Simulation summary

According to r2SCAN+rVV10, Y5RhTe4 [I4/mmm] has an enthalpy of formation of -1.39 eV per atom. According to r²SCAN, LaYMg17 [R3m] has an enthalpy of formation of -0.06 eV per atom.